Computed values

NiFe2Te2 in Ibam was studied in r2SCAN+rVV10, where its atomic volume equals 20.2 Å3/atom.